Within r²SCAN+rVV10, C₁₃H₁₄Br₂Ti in C2/c is found to have a stiffness matrix element C46 of -1.3 GPa.

Ti₅Ga₂Sn in I4/mcm was studied in DFT (r2SCAN), where its electron occupation of the 5s subshell per tin atom equals 1.4, its band center ε_5s − E_F of occupied Sn states equals -8.21 eV, its electron occupation of the 5p subshell per tin atom equals 3.3 and its band center ε_5p − E_F of occupied Sn states equals -2.89 eV.

BaBi₇Ti₆O₂₄ in P1 was studied in DFT (r2SCAN), where its total spin magnetization with SOC equals 1.00 μB per formula unit.

Within r²SCAN+rVV10, Li₂AtBr in P3m1 is found to have an electron effective mass in the ab plane of 0.35 m₀ and an electron effective mass along c of 0.32 m₀.

LiMgSc₅V₂N₈ in R3m was studied in r²SCAN+DMFT at 600 K with a fixed double counting, paramagnetic, where its PM-state E_gap (DMFT) equals 0.0 eV, its maximum root-mean-square z component of the instantaneous local moment in DMFT equals 2.15 μB and its largest dynamically screened local magnetic moment along a single axis in the paramagnetic phase (DMFT) equals 1.42 μB.

HoCoIn₅ in P4/mmm was studied in DFT (r2SCAN), where its real dielectric function ε_1(633 nm) equals 10 and its imaginary part of the dielectric function at 633 nm equals 36.

Within DFT (r2SCAN), TiNiAu in I4mm is found to have a stiffness matrix element C11 of 223 GPa, a stiffness matrix element C12 of 174 GPa, a stiffness matrix element C13 of 141 GPa, a stiffness matrix element C33 of 276 GPa, a stiffness matrix element C44 of 78.4 GPa and a stiffness matrix element C66 of 121 GPa.

Within DFT (r2SCAN), CaMg₂Ga₆ in P6/mmm is found to have a perceptual lightness L* of 90, an a* value of -2, a b* coordinate in CIELAB colour space of 0.00 and a chroma in the CIE L*a*b* colour space of 2.